Crystal; Symmetry; Functional; Remark; Result
Cu21Si2Ge; Immm, orthorhombic; PBEsol; -; "unit-cell volume 552.5 Å³; number of formula units Z 2"
ordered GaAl2O5; Pnnm, orthorhombic; r2SCAN; -; "volume of the unit cell 384.3 Å³; number of atoms in the cell 32; volume per atom 12.01 Å³"
CuPdO3; Cmmm, orthorhombic; r2SCAN+U; -; unit cell volume (Z = 4) 212.0 Å³
Ba2ScSbO6; P4/mmm, tetragonal; r2SCAN; -; "unit cell volume 140.1 Å³; number of atoms in the cell 10"
Ti10Mn8FeNi; I4/mmm, tetragonal; r2SCAN; doubtful: the cells may be in different spin or electronic states, so their differences needn't come from the stated change; "volume of the unit cell 519.0 Å³; number of formula units Z 2"
Ga3Al4BN8; P3m1, trigonal; r2SCAN; -; conventional cell volume (Z = 1) 164.2 Å³
ordered Ga2GeTe0.125S0.875; I-4, tetragonal; r2SCANh; -; "cell volume (64 atoms) 1438 Å³; volume per atom 22.47 Å³"
BaMg3O4; Cmmm; mBEEF; -; "unit cell volume 196.6 Å³; number of atoms in the cell 16"
Tl3NbSe4; I-43m, cubic; revPBE; -; "volume of the unit cell 546.3 Å³; number of atoms in the cell 16"
Sr2GdCu3O7; Pmmm, orthorhombic; r2SCAN; -; "cell volume 162.9 Å³; number of atoms in the cell 13"
YCoSn; Pnma, orthorhombic; PBEsol; -; "conventional cell volume (Z = 4) 233.9 Å³; volume per atom 19.49 Å³"
Ni2Ag2Sn3; Amm2; PET-OMat-S (machine-learned potential); -; "conventional cell volume 273.4 Å³; number of atoms in the cell 14"